compound  space group  theory  resistivity times mean free path along worst axis [×10⁻¹⁶ Ω m²]
Sc6Pt2C  P21/c  r2SCAN meta-GGA  44.4
Ag2MgSr8  C2/m, monoclinic  r2SCAN meta-GGA  45.1